HfPb2GeO8 [Cmmm, No. 65]
functional: hybrid DFT (HSE06)
calculated electronic band gap: 1.95 eV

Zr2PdAuGa2 [P-3m1], 2 + 2 superlattice
functional: PBEsol+DMFT
maximum PM-phase persistent d-shell moment: 0.000 Bohr magnetons
instantaneous d-shell moment (maximum over sites): 0.824 Bohr magnetons
QP mass enhancement: 1.004